Computed values

| Crystal | Symmetry | Functional | Result |
|---|---|---|---|
| CsNa<sub>2</sub>BSe<sub>3</sub> | #59 | r²SCAN+rVV10 | mean atoms-in-molecules (AIM) basin volume for Cs 41.2 Å3; mean atoms-in-molecules (AIM) basin volume for Na 9.9 Å3; mean atoms-in-molecules (AIM) basin volume for B 8.4 Å3; mean atoms-in-molecules (AIM) basin volume for Se 42.4 Å3 |
| Cd2P3I | C2/c | r2SCAN | mean atoms-in-molecules (AIM) basin volume for Cd 20.3 Å3; mean atoms-in-molecules (AIM) basin volume for P 21.7 Å3; mean atoms-in-molecules (AIM) basin volume for I 39.8 Å3 |
| LaIr<sub>2</sub>SnP | #129 | r2SCAN | mean atoms-in-molecules (AIM) basin volume for La 19.5 Å3; mean atoms-in-molecules (AIM) basin volume for Ir 20.9 Å3; mean atoms-in-molecules (AIM) basin volume for Sn 19.2 Å3; mean atoms-in-molecules (AIM) basin volume for P 14.3 Å3 |
| Mn<sub>2</sub>AgAu<sub>9</sub> | #123 | r2SCAN | mean atoms-in-molecules (AIM) basin volume for Mn 11.2 Å3; mean atoms-in-molecules (AIM) basin volume for Ag 15.3 Å3; mean atoms-in-molecules (AIM) basin volume for Au 18.7 Å3 |
| Cd(CH<sub>4</sub>N<sub>2</sub>S)<sub>2</sub>(SCN)<sub>2</sub>·2H<sub>2</sub>O | #2 | r²SCAN+rVV10 | mean atoms-in-molecules (AIM) basin volume for Cd 16.1 Å3; mean atoms-in-molecules (AIM) basin volume for C 8.3 Å3; mean atoms-in-molecules (AIM) basin volume for O 19.4 Å3; mean atoms-in-molecules (AIM) basin volume for N 17.0 Å3; mean atoms-in-molecules (AIM) basin volume for H 2.7 Å3; mean atoms-in-molecules (AIM) basin volume for S 28.4 Å3 |
| C<sub>3</sub>H<sub>11</sub>ClNOP | #2 | r²SCAN+rVV10 | mean atoms-in-molecules (AIM) basin volume for C 12.0 Å3; mean atoms-in-molecules (AIM) basin volume for H 5.3 Å3; mean atoms-in-molecules (AIM) basin volume for P 5.0 Å3; mean atoms-in-molecules (AIM) basin volume for O 20.5 Å3; mean atoms-in-molecules (AIM) basin volume for N 13.4 Å3; mean atoms-in-molecules (AIM) basin volume for Cl 36.0 Å3 |
| C<sub>30</sub>H<sub>44</sub>P<sub>2</sub>PtS<sub>2</sub> | #2 | r²SCAN+rVV10 | mean atoms-in-molecules (AIM) basin volume for Pt 22.4 Å3; mean atoms-in-molecules (AIM) basin volume for C 11.1 Å3; mean atoms-in-molecules (AIM) basin volume for P 9.5 Å3; mean atoms-in-molecules (AIM) basin volume for H 6.6 Å3; mean atoms-in-molecules (AIM) basin volume for S 28.0 Å3 |
| BiNi<sub>2</sub>Te<sub>3</sub> | #166 | r²SCAN+rVV10 | mean atoms-in-molecules (AIM) basin volume for Bi 29.3 Å3; mean atoms-in-molecules (AIM) basin volume for Ni 12.7 Å3; mean atoms-in-molecules (AIM) basin volume for Te 29.6 Å3 |
| Tm<sub>5</sub>Co<sub>4</sub>Ge<sub>10</sub> | #127 | r2SCAN | mean atoms-in-molecules (AIM) basin volume for Tm 15.1 Å3; mean atoms-in-molecules (AIM) basin volume for Co 14.0 Å3; mean atoms-in-molecules (AIM) basin volume for Ge 19.5 Å3 |
| YHfGe | #139 | r2SCAN | mean atoms-in-molecules (AIM) basin volume for Y 17.8 Å3; mean atoms-in-molecules (AIM) basin volume for Hf 19.1 Å3; mean atoms-in-molecules (AIM) basin volume for Ge 31.5 Å3 |
| C<sub>11</sub>H<sub>10</sub>N<sub>2</sub>O<sub>2</sub> | #9 | r²SCAN+rVV10 | mean atoms-in-molecules (AIM) basin volume for C 9.8 Å3; mean atoms-in-molecules (AIM) basin volume for H 6.3 Å3; mean atoms-in-molecules (AIM) basin volume for O 13.8 Å3; mean atoms-in-molecules (AIM) basin volume for N 16.2 Å3 |
| YCo<sub>2</sub>As<sub>2</sub> | #129 | r2SCAN | mean atoms-in-molecules (AIM) basin volume for Y 14.6 Å3; mean atoms-in-molecules (AIM) basin volume for Co 13.0 Å3; mean atoms-in-molecules (AIM) basin volume for As 18.4 Å3 |
| SrSeS<sub>2</sub> | #15 | r²SCAN+rVV10 | mean atoms-in-molecules (AIM) basin volume for Sr 19.1 Å3; mean atoms-in-molecules (AIM) basin volume for Se 29.9 Å3; mean atoms-in-molecules (AIM) basin volume for S 30.4 Å3 |
| HfOs | Pm-3m | r2SCAN | mean atoms-in-molecules (AIM) basin volume for Hf 12.0 Å3; mean atoms-in-molecules (AIM) basin volume for Os 22.1 Å3 |
| Zr<sub>4</sub>RhPd<sub>3</sub> | #6 | r2SCAN | mean atoms-in-molecules (AIM) basin volume for Zr 14.6 Å3; mean atoms-in-molecules (AIM) basin volume for Rh 23.5 Å3; mean atoms-in-molecules (AIM) basin volume for Pd 22.8 Å3 |
| AcAu3Sc4O12 | Im-3 | r2SCAN | mean atoms-in-molecules (AIM) basin volume for Au 16.4 Å3; mean atoms-in-molecules (AIM) basin volume for Sc 8.3 Å3; mean atoms-in-molecules (AIM) basin volume for Ac 18.9 Å3; mean atoms-in-molecules (AIM) basin volume for O 12.0 Å3 |